Calculated properties

crystal; symmetry; functional; remark; result
Ti3S3SeTe2; P31m; r2SCAN+D3(BJ); -; "unit cell volume 201.6 Å³; number of formula units Z 1"
SrCaPd2Ga4Si2; No. 5; GGA-PBEsol; -; "unit cell volume 367.7 Å³; number of formula units Z 2"
Ca2IrPtZn; No. 8; optPBE-vdW; -; unit cell volume (Z = 2) 210.9 Å³
MgBeSi; No. 194; GGA-PBE; -; unit cell volume (6 atoms) 93.48 Å³
Fe6CGe2; No. 189; HSE; doubtful: the cell isn't fully relaxed; unit cell volume (9 atoms) 111.3 Å³
ordered AlSe0.625S0.375; No. 6; PBE+D3(BJ); -; unit cell volume (16 atoms) 375.5 Å³
CaZr2Ir3; No. 123; r²SCAN; -; unit cell volume (Z = 1) 112.6 Å³
Rb2OsO2F4; No. 12; LDA; -; unit cell volume (Z = 2) 265.3 Å³